- SrMg2Bi2 in P-1, Y-for-Sr substitution (Y_Sr), substitution level 1/5: PET-MAD-S 1.6 (machine-learned potential) substitution energy 1.4 eV
- film of cubic CdS(100) on tetragonal CdSnP2(100), lattice match 2: r2SCAN+rVV10 (remark: not checked against measurements) VBM of the film relative to the substrate -0.57 eV, CBM of the film relative to the substrate 0.12 eV
- La2NiGaSi2 in Imm2, compare: mixture: DFT-LDA volume in the local-density approximation 20.29 Å^3/atom, formation energy in the local density approximation -0.759 eV per atom
- Na2PbNpF8 in Pmmm: r2SCAN meta-GGA energy above the convex hull 26 meV/atom, cohesive energy of the solid 4.68 eV per atom, calculated density 5.98 g/cm^3, formation energy with SOC -3.284 eV per atom
- tantala (Ta2O5) in C2/m: GGA-PBEsol lowest optical-branch frequency at the BZ center (negative for an imaginary mode) 95.00 1/cm, isotropically averaged refractive index n(λ → ∞) 1.936; vs experiment: Ta2O5 (phase not stated): refractive index = 2.28 (at 400 nm)
- InAl4As2Sb3 in Cm, -2% [010] uniaxial strain: GGA-PBEsol (remark: without LO-TO splitting) highest Γ-point phonon frequency 344 1/cm
- Cs5FeO4 in P21/c, (1 0 0)-oriented surface, outermost layer Cs, subsurface O and Cs: r2SCAN+U+rVV10 (remark: The ionisation energy lies outside the usual range, so it may be wrong) outward displacement of the outermost Cs atoms relative to the slab centre -0.21 Å
- La2YRhO6 in C2/c: r2SCAN meta-GGA volume 15 Å^3/atom